{"compound": "Cr2ScYO6", "space_group": "No. 146", "method": "r2SCAN+U", "spacing between the uppermost valence band and the next one of like spin [eV]": 0.04}
{"compound": "KCmTe4", "space_group": "P4/nbm", "method": "r2SCAN+rVV10", "spacing between the uppermost valence band and the next one of like spin [eV]": 0.54}
{"compound": "Mg14FeAlO16", "space_group": "Pmmm", "method": "r2SCAN+U", "spacing between the uppermost valence band and the next one of like spin [eV]": 0.17}
{"compound": "EuBr2", "space_group": "No. 85", "method": "r2SCAN+rVV10", "spacing between the uppermost valence band and the next one of like spin [eV]": 0.00}
{"compound": "V3S5", "space_group": "No. 1", "method": "r²SCAN", "spacing between the uppermost valence band and the next one of like spin [eV]": 0.03}
{"compound": "VInK2Br6", "space_group": "No. 2", "method": "r2SCAN+U+rVV10", "spacing between the uppermost valence band and the next one of like spin [eV]": 0.17}
{"compound": "Ir2Sm5O12", "space_group": "No. 12", "method": "r²SCAN", "spacing between the uppermost valence band and the next one of like spin [eV]": 0.39}
{"compound": "Mn5VP6O24", "space_group": "No. 1", "method": "r2SCAN+U", "spacing between the uppermost valence band and the next one of like spin [eV]": 0.02, "E_VBM − E_VBM(opposite spin) [eV]": 0.05}
{"compound": "AlFeTeO6", "space_group": "No. 163", "method": "r2SCAN+U", "spacing between the uppermost valence band and the next one of like spin [eV]": 0.02}
{"compound": "CrSrAtO6", "space_group": "No. 149", "method": "r²SCAN", "spacing between the uppermost valence band and the next one of like spin [eV]": 0.10}
{"compound": "CaFe2P2O8", "space_group": "No. 15", "method": "r2SCAN+U", "spacing between the uppermost valence band and the next one of like spin [eV]": 0.00, "E_VBM − E_VBM(opposite spin) [eV]": 0.04}
{"compound": "TcAgH2Cl8", "space_group": "No. 2", "method": "r2SCAN+rVV10", "spacing between the uppermost valence band and the next one of like spin [eV]": 0.02}